DFT results

compound, space group, theory, result
monoclinic nickel diphosphide, -, SevenNet-l3i5 (machine-learned potential), unit-cell volume 177.7 Å³; number of formula units Z 4; volume per atom 14.81 Å³
monoclinic CsHgPu2Cl8, P2/m, r2SCAN+rVV10, unit-cell volume (12 atoms) 406.2 Å³